At the r2SCAN level, YbB2C (P42/mbc) shows a sizes of spin moments (with spin-orbit coupling, Yb) of 0.28 μB.
According to r2SCAN, the La3FeInS7(10-10) surface (P63) (terminated by half a plane of Fe, with S, S, S, La, LaS, InS, La, S, S, S, S, La, InS, LaS, La, S, S, S, 2 Fe and S beneath, from the bulk band edges) has a surface ionization energy of 4.93 eV.
According to r2SCAN, CaFeTa2N4 (Cmcm) has a resistivity times mean free path along worst axis of 176 ×10⁻¹⁶ Ω m².
At the r2SCAN level, Sc5Ni2Bi (I4/mcm) shows a nearest neighbours (Sc–Ni) of 2.66 Å and a nearest neighbours (Sc–Bi) of 3.13 Å.